Computed values

## SrCa$_7$Mn$_7$TiO$_{21}$ in P1, #1
r²SCAN+U results
average volume per atom: 12 Å^3/atom

## Li$_8$Si in I4/mmm, #139
PBEsol results
average volume per atom: 17 Å^3/atom

## ScInSnAl in P-1, #2
HSE06 results
average volume per atom: 21 Å^3/atom

## TaSi$_2$C$_3$ in P3m1, #156, +1% [0001] uniaxial strain
HSE06 results
average volume per atom: 12 Å^3/atom

## BaCaMgCd$_6$P$_6$ in P312, #149
r2SCAN results
average volume per atom: 23 Å^3/atom

## ZrNiP2 in P4/nmm
r2SCAN results
average volume per atom: 14 Å^3/atom

## ordered W$_{0.5}$Mo$_{0.5}$OS in Pmc2$_1$, #26
r²SCAN+rVV10 results
average volume per atom: 14 Å^3/atom

## Ba$_3$S$_2$ in R-3m, #166
r²SCAN+rVV10 results
average volume per atom: 40 Å^3/atom

## Rh5Pt in P4/mmm
rSCAN results
average volume per atom: 14 Å^3/atom

## Mg6Pd2Cu in P-3m1
PET-MAD-S 1.6 (machine-learned potential) results
average volume per atom: 17 Å^3/atom

## Hf3SnS8 in P-3m1
r²SCAN+rVV10 results
average volume per atom: 23 Å^3/atom

## MgAg$_2$SiSSe$_3$ in Cm, #8
PBEsol results
average volume per atom: 24 Å^3/atom